plumboselite (Pb3O2(SeO3)) was studied in DD-r2SCANH with spin-orbit coupling, where its DD-r2SCANH minimum direct gap minus fundamental gap equals 0.00 eV.
Within DD-r2SCANH with spin-orbit coupling, CsI2Br [R3m, rhombohedral] is found to have a DD-r2SCANH minimum direct gap minus fundamental gap of 0.30 eV.
ordered CuTe0.5S1.5 [Cc, monoclinic] was studied in DD-r2SCANH with spin-orbit coupling, where its DD-r2SCANH minimum direct gap minus fundamental gap equals 0.23 eV.
Within DD-r2SCANH with spin-orbit coupling, Cs2ScInF6 [Fm-3m, cubic] is found to have a DD-r2SCANH minimum direct gap minus fundamental gap of 0.26 eV.
Within DD-r2SCANH with spin-orbit coupling, Li2CdSiO4 [Pmn21, orthorhombic] is found to have a DD-r2SCANH minimum direct gap minus fundamental gap of 0.34 eV.
Within DD-r2SCANH with spin-orbit coupling, LuHf2TaO8 [C2, monoclinic] is found to have a DD-r2SCANH minimum direct gap minus fundamental gap of 0.20 eV.
zinc-blende GaAs [F-43m] was studied in DD-r2SCANH with spin-orbit coupling, where its DD-r2SCANH minimum direct gap minus fundamental gap equals 0.00 eV.
Within DD-r2SCANH with spin-orbit coupling, BaLa2ZnO5 [I4/mcm, tetragonal] is found to have a DD-r2SCANH minimum direct gap minus fundamental gap of 0.34 eV.
BaHgO2 [R-3m] was studied in DD-r2SCANH with spin-orbit coupling, where its DD-r2SCANH minimum direct gap minus fundamental gap equals 0.00 eV.
Within DD-r2SCANH with spin-orbit coupling, HgSc2O4 [C2/m] is found to have a DD-r2SCANH minimum direct gap minus fundamental gap of 0.06 eV.
CsGe4(SeH)3Se7 [R3, rhombohedral] was studied in DD-r2SCANH with spin-orbit coupling, where its DD-r2SCANH minimum direct gap minus fundamental gap equals 0.12 eV.
Within DD-r2SCANH with spin-orbit coupling, SrNH [R3m, rhombohedral] is found to have a DD-r2SCANH minimum direct gap minus fundamental gap of 0.46 eV.
Within DD-r2SCANH with spin-orbit coupling, RbTlCl2 [Fm-3m] is found to have a DD-r2SCANH minimum direct gap minus fundamental gap of 0.47 eV.
Within DD-r2SCANH with spin-orbit coupling, Ba2NF [I41/amd, tetragonal] is found to have a DD-r2SCANH minimum direct gap minus fundamental gap of 0.05 eV.
Within DD-r2SCANH with spin-orbit coupling, KLaF4 [P4/mmm, tetragonal] is found to have a DD-r2SCANH minimum direct gap minus fundamental gap of 0.24 eV.
Within DD-r2SCANH with spin-orbit coupling, NaBa2(BO3)F2 [P-421m, tetragonal] is found to have a DD-r2SCANH minimum direct gap minus fundamental gap of 0.00 eV.
Within DD-r2SCANH with spin-orbit coupling, Na2Li2Cu2Se3 [I4mm, tetragonal] is found to have a DD-r2SCANH minimum direct gap minus fundamental gap of 0.00 eV.
Within DD-r2SCANH with spin-orbit coupling, Rh2O3(III) is found to have a DD-r2SCANH minimum direct gap minus fundamental gap of 0.01 eV.
Na2GeSeCl2 [Pmn21] was studied in DD-r2SCANH with spin-orbit coupling, where its DD-r2SCANH minimum direct gap minus fundamental gap equals 0.00 eV.
LiWN2H3 [P-6m2, hexagonal] was studied in DD-r2SCANH with spin-orbit coupling, where its DD-r2SCANH minimum direct gap minus fundamental gap equals 0.31 eV.
RaBaF4 [R-3m] was studied in DD-r2SCANH with spin-orbit coupling, where its DD-r2SCANH minimum direct gap minus fundamental gap equals 0.27 eV.
Within DD-r2SCANH with spin-orbit coupling, RbBiP2O7 [Cm] is found to have a DD-r2SCANH minimum direct gap minus fundamental gap of 0.35 eV.
Cs2AlBS4 [Fddd, orthorhombic] was studied in DD-r2SCANH with spin-orbit coupling, where its DD-r2SCANH minimum direct gap minus fundamental gap equals 0.13 eV.
Within DD-r2SCANH with spin-orbit coupling, AuAlS2 [R-3m, rhombohedral] is found to have a DD-r2SCANH minimum direct gap minus fundamental gap of 0.41 eV.
Cs2BeGeO4 [F-43m, cubic] was studied in DD-r2SCANH with spin-orbit coupling, where its DD-r2SCANH minimum direct gap minus fundamental gap equals 0.00 eV.
NaSiBO4 [P63, hexagonal] was studied in DD-r2SCANH, where its DD-r2SCANH minimum direct gap minus fundamental gap equals 0.02 eV.
Within DD-r2SCANH with spin-orbit coupling, NbMoO5(OH) [P21] is found to have a DD-r2SCANH minimum direct gap minus fundamental gap of 0.00 eV.
Pb2IF3 [Cmcm, orthorhombic] was studied in DD-r2SCANH with spin-orbit coupling, where its DD-r2SCANH minimum direct gap minus fundamental gap equals 0.09 eV.
Within DD-r2SCANH, ScOCl [P4/nmm, tetragonal] is found to have a DD-r2SCANH minimum direct gap minus fundamental gap of 0.25 eV.
Within DD-r2SCANH with spin-orbit coupling, kyawthuite (BiSbO4) is found to have a DD-r2SCANH minimum direct gap minus fundamental gap of 0.10 eV.
CsNbWO6 [Cc, monoclinic] was studied in DD-r2SCANH with spin-orbit coupling, where its DD-r2SCANH minimum direct gap minus fundamental gap equals 0.24 eV.
Within DD-r2SCANH with spin-orbit coupling, RbPO3 [Pnma, orthorhombic] is found to have a DD-r2SCANH minimum direct gap minus fundamental gap of 0.00 eV.